BaBiO2Cl (Cmcm) by r2SCAN meta-GGA => unit-cell volume (Z = 4) 442.4 Å³
In3TaO4 (Imm2) by r2SCAN meta-GGA => unit cell volume 293.5 Å³, number of formula units Z 2